Simulation summary

At the r²SCAN level, FeHf₂ (space group Fd3̄m, No. 227) shows an E_above_hull of 81 meV atom⁻¹, a total DOS at the Fermi energy of 0.63 per eV per atom, a bare electronic specific heat coefficient γ of 4.47 mJ/(mol K²), a theoretical density of 12.52 g/cm3 and a heat of formation with spin-orbit effects included of -0.056 eV per atom.
According to r²SCAN, Ga₂Rh₃Mg (space group P4/mmm, No. 123) has an E_above_hull of 37 meV atom⁻¹, an E_coh per atom of 4.69 eV per atom, a total DOS at the Fermi energy of 0.21 per eV per atom, a bare electronic specific heat coefficient γ of 2.94 mJ/(mol K²) and a theoretical density of 9.43 g/cm3.
At the r²SCAN level, NaCsN₄ (space group I4₁/amd, No. 141) shows an E_above_hull of 42 meV atom⁻¹, an E_coh per atom of 3.63 eV per atom, a total DOS at the Fermi energy of 0.33 per eV per atom, a bare electronic specific heat coefficient γ of 4.62 mJ/(mol K²) and a theoretical density of 3.07 g/cm3.
According to r²SCAN, PtAsSe (space group P2₁3, No. 198) has an E_above_hull of 91 meV atom⁻¹, an E_coh per atom of 4.13 eV per atom, a total DOS at the Fermi energy of 0.52 per eV per atom, a bare electronic specific heat coefficient γ of 3.69 mJ/(mol K²), a theoretical density of 10.02 g/cm3 and a heat of formation with spin-orbit effects included of -0.415 eV per atom.